## monoclinic Ca2Al3Ga5 [Pm, monoclinic]
LDA results
remark: doubtful: it includes the strain energy of another functional's geometry
energy difference ΔE with respect to the C222 ordered configuration: 31.97 meV per atom